Simulation summary

- HgMgSe<sub>2</sub> (space group I-42d): r²SCAN volume of the unit cell 445.2 Å³, number of formula units Z 4
- Cs5AgO2Te (space group P4/mmm): GAM unit-cell volume 385.5 Å³, number of formula units Z 1
- Zr<sub>2</sub>AgNaF<sub>11</sub> (space group P-1): r²SCAN unit-cell volume 229.2 Å³, number of atoms in the cell 15, volume per atom 15.28 Å³
- CuAgZr<sub>4</sub> (space group P4/mmm): OFR2 unit cell volume (Z = 1) 119.2 Å³, volume per atom 19.86 Å³
- YScZrO5 (space group P21/c): r²SCAN conventional cell volume 810.9 Å³, number of formula units Z 8
- Ir<sub>2</sub>LuSi<sub>2</sub> (space group P4/nmm): r²SCAN unit-cell volume 162.2 Å³, number of atoms in the cell 10
- AlHf<sub>3</sub>N (space group Cmcm): GGA-PBE cell volume (Z = 4) 335.5 Å³
- Sc<sub>6</sub>Ca<sub>4</sub>O<sub>13</sub> (space group I-43m): HSE06 volume of the conventional unit cell (Z = 2) 825.6 Å³
- ordered Sc<sub>0.5</sub>In<sub>0.5</sub>N (space group P4/mmm): GGA-PBE conventional cell volume 49.36 Å³, number of atoms in the cell 4
- Cu<sub>4</sub>KS<sub>3</sub> (space group P4/mmm): GGA-PBE cell volume 142.6 Å³, number of atoms in the cell 8
- Sc3Al2InN6 (space group C2/m): LDA volume of the unit cell 246.7 Å³, number of formula units Z 2
- L12 ScAl3 (space group Pm-3m): GGA-PBE conventional cell volume 69.19 Å³, number of formula units Z 1, volume per atom 17.30 Å³
- InSc<sub>2</sub>N<sub>3</sub> (space group P-3m1): PET-MAD-S 1.6 (machine-learned potential) volume of the conventional unit cell 70.17 Å³, number of formula units Z 1
- Ir<sub>2</sub>LaBaGe<sub>6</sub> (space group Amm2): optPBE-vdW cell volume 425.3 Å³, number of atoms in the cell 20
- cubic perovskite cadmium titanium oxide: GGA-PBEsol cell volume 56.64 Å³, number of formula units Z 1
- Hf<sub>2</sub>CN (space group Pmmn): GGA-PBEsol unit-cell volume 94.31 Å³, number of formula units Z 2
- Co2SeS (space group P-3m1): r2SCAN+rVV10 unit cell volume 211.7 Å³, number of formula units Z 4, volume per atom 13.23 Å³
- W2MoGe2Si4 (space group Cm): MACE-MPA-0 (machine-learned potential) unit cell volume (18 atoms) 253.1 Å³
- InCuTb (space group P-62m): PET-OMat-S (machine-learned potential) cell volume V 191.9 Å³, number of atoms in the cell 9, volume per atom 21.33 Å³
- tetragonal lanthanum oxyfluoride (space group P4/nmm): r²SCAN cell volume V 96.84 Å³, number of atoms in the cell 6
- NiFeB (space group Ima2): SevenNet-0 (machine-learned potential) unit-cell volume 106.2 Å³, number of formula units Z 4, volume per atom 8.849 Å³
- CdK<sub>4</sub>As<sub>2</sub> (space group R-3m): GGA-PBEsol unit-cell volume (hexagonal axes) 786.3 Å³, number of atoms in the cell 21
- sulphotsumoite (Bi<sub>3</sub>Te<sub>2</sub>S): PBE+D3(BJ) cell volume V (12 atoms) 375.4 Å³
- NaLi<sub>2</sub>N<sub>2</sub>H<sub>3</sub> (space group Pm): r²SCAN conventional cell volume 71.44 Å³, number of atoms in the cell 8